According to HSE06+D3(BJ), rhombohedral LiCuHfBr6 (#146) (+1.5% shear strain between [1-100] and [0001]) has a lowest ω_opt(Γ) (< 0 if imaginary) of 42.03 1/cm.

According to r²SCAN, V4CoRh4 (I4/mmm) has a reflectance (λ = 450 nm) of 69 %, a reflectance (λ = 550 nm) of 65 %, a reflectance (λ = 633 nm) of 66 % and a reflectance (λ = 650 nm) of 66 %.

According to r²SCAN, hexagonal Al3As2Sb (#186) has a lattice parameter a of 4.120 Å, a c-axis lattice parameter of 20.39 Å, a crystallographic density D_x of 3.905 g cm⁻³ and a mean nearest-neighbour (NN) spacing of 2.497 Å.

According to r²SCAN shifted to the HSE06 gap, monoclinic Bi3In5S12 (#12) has a static refractive index n(0) of 2.94, an electronic dielectric constant of 8.66, an index of refraction at 589 nm of 3.31, a Δn(λ → ∞) of 0.072, a birefringence Δn at 589 nm of 0.115 and a lowest photon energy with direct absorption coefficient α_dir ≥ 1 μm⁻¹ of 2.40 eV.

At the r²SCAN level, GdCoSi (P4/nmm) shows a volume scaling exponent of the magnetic moment of 0.05 and a bulk modulus of 92.3 GPa.

At the r²SCAN level, monoclinic PbGe(PO4)2 (#15) shows an energy above the convex hull of 0.0 meV per atom, an E_coh per atom of 5.16 eV/atom, a crystallographic density D_x of 5.16 g cm⁻³ and a formation energy with SOC of -2.110 eV/atom.

At the HSE level, monoclinic Mg2SnSi2O8 (#12) (on the lattice of Mg2SnGe2O8) (remark: doubtful) shows an orientationally averaged effective hole mass (harmonic average) of 2.668 m₀.

At the r²SCAN level, tetragonal Ho3Co2Al5 (#127) shows a formation energy from the elements of -0.51 eV/atom.

According to HSE06 + spin-orbit coupling, tetragonal Ga4SnSb2Te (#121) has a thermopower S (undoped, T = 600 K) of -376 μV/K and a thermopower S (undoped, T = 900 K) of -268 μV/K.

According to r²SCAN, cubic Co13Sn3 (#221) has a near-Fermi-level density of states (DOS, window half-width ≈ 0.4 eV) of 0.733 states/eV per atom, a spin polarisation near the Fermi level of -58.20 % and a max. atomic spin moment m_s of 2.133 μB.

At the HSE level, Cu4HfS4 (I-42m) shows a calculated direct band gap of 2.95 eV, a calculated E_g (with SOC) of 2.86 eV and a calculated SOC-corrected minimum direct gap of 2.89 eV.

According to r²SCAN with HSE06 band edges, a bromine-site vacancy (V_Br) in rhombohedral K3B6O10Br (#160) has a donor level (1+/0) above E_v of 4.62 eV, a donor level (1+/0) below E_c of 2.04 eV, an acceptor level (0/1-) above E_v of 6.29 eV and an acceptor level (0/1-) below E_c of 0.37 eV.

At the r²SCAN+U level, triclinic vanadium trioxide (V2O3) (#2) (at 300 K) shows a 50% thermal conductivity accumulation frequency of 94 1/cm and a 90% thermal conductivity accumulation frequency of 253 1/cm.

At the HSE06 + spin-orbit coupling level, free carriers (electrons) in monoclinic ordered Mg0.25Zn0.75S (#6) shows a thermoelectric power at 600 K and a carrier density of 1e+18 cm⁻³ of -388 μV/K, a thermoelectric power at 600 K and a carrier density of 1e+19 cm⁻³ of -199 μV/K and a thermoelectric power at 600 K and a carrier density of 1e+20 cm⁻³ of -64 μV/K.

According to r²SCAN+rVV10, substitutional chromium on the titanium site (Cr_Ti) in hexagonal HfZr2TiN4 (#187) (1 in 4) has a spin polarisation near the Fermi level of 10.84 %, a net spin magnetization integrated over the cell of 2.978 μB and a max. atomic spin moment m_s of 2.284 μB.

According to PET-OMat-S (machine-learned potential), tetragonal Ag3Al5 (#99) has a lowest ω_opt(Γ) (< 0 if imaginary) of 39.52 1/cm.